Simulation summary

Formula  Symmetry  Method  Result
platinum vanadium molybdenum selenide (PtVMoSe$_{6}$)  Cm  r²SCAN+rVV10  volume of the conventional unit cell (Z = 2) 366.8 Å³
hafnium titanium carbide (HfTiC$_{2}$)  R$\bar{3}$m  r²SCAN  volume of the conventional unit cell (hexagonal axes) 136.1 Å³; number of formula units Z 3; volume per atom 11.34 Å³
VCrIr$_{10}$ intermetallic  Imm2  GGA-PBEsol  volume of the conventional unit cell (Z = 2) 329.5 Å³
alpha-Li$_{3}$Sb  -  PBEsol+D3  volume of the conventional unit cell (8 atoms) 149.4 Å³
AlCu intermetallic  Pmmn  GGA-PBE  volume of the conventional unit cell (Z = 2) 54.83 Å³
La$_{2}$Zn$_{2}$Sn intermetallic  P4/mbm  r²SCAN  volume of the conventional unit cell (10 atoms) 256.7 Å³
Al$_{5}$Sb$_{3}$Te$_{3}$  Pmm2  r²SCAN+rVV10  volume of the conventional unit cell 336.7 Å³; number of atoms in the cell 11; volume per atom 30.61 Å³
Er$_{11}$Au$_{3}$ intermetallic  P2$_{1}$/m  r²SCAN  volume of the conventional unit cell 761.6 Å³; number of formula units Z 2
HfTiS4  Cmmm  MACE-MPA-0 (machine-learned potential)  volume of the conventional unit cell 253.1 Å³; number of formula units Z 2; volume per atom 21.10 Å³
GeSi$_{5}$  P2/m  MACE-MPA-0 (machine-learned potential)  volume of the conventional unit cell (Z = 2) 250.3 Å³
ordered ThSe$_{0.5}$S$_{1.5}$  Pmc2$_{1}$  rev-vdW-DF2  volume of the conventional unit cell 274.8 Å³; number of atoms in the cell 12
SiSe$_{2}$  I$\bar{4}$  HSE  volume of the conventional unit cell 1132 Å³; number of atoms in the cell 30; volume per atom 37.75 Å³